Simulation summary

According to GGA-PBEsol, Ag2CuPbSe4 (I-4) has a formation enthalpy of -0.11 eV/atom.
At the r²SCAN level, Fr2KScI6 (Fm-3m) shows a formation enthalpy of -1.78 eV/atom.
According to LDA, ordered In0.25Ga0.75N (Pmm2) (remark: doubtful: it includes the strain energy of another functional's geometry) has a formation enthalpy of -0.76 eV/atom.
At the RPA@r²SCAN level, HgPbSe2 (R-3m) shows a formation enthalpy of -0.33 eV/atom.
At the r²SCAN level, HfNbOZr2 (P4/mmm) shows a formation enthalpy of -1.11 eV/atom.
According to r²SCAN+rVV10, W2Au3P6 (Pmn21) (no spin) has a formation enthalpy of -0.17 eV/atom.
At the r²SCAN+rVV10 level, InPu2Br6 (P-31m) shows a formation enthalpy of -1.63 eV/atom.
According to r²SCAN, BaIrO6Ru (P312) has a formation enthalpy of -1.53 eV/atom.
According to r²SCAN, Ir2NbSi (Cmcm) has a formation enthalpy of -0.75 eV/atom.
At the rev-vdW-DF2 level, bismuth tantalate (C2/m) shows a formation enthalpy of -2.08 eV/atom.
At the r²SCAN level, Au2CdSe4Si (I-42m) shows a formation enthalpy of -0.28 eV/atom.
According to HSE06+D3, C2N2S (Pbca) has a formation enthalpy of 0.70 eV/atom.
According to r²SCAN+U, AgCuF6K2 (Fm-3m) has a formation enthalpy of -2.22 eV/atom.
According to r²SCAN+rVV10, barium trisulfide (P21212) has a formation enthalpy of -1.26 eV/atom.
At the r²SCAN+U level, InMo2O8Y (P-3m1) shows a formation enthalpy of -2.29 eV/atom.
According to r²SCAN+D4, RbCuS (I4/mmm) (started as I4/mmm) has a formation enthalpy of -0.82 eV/atom.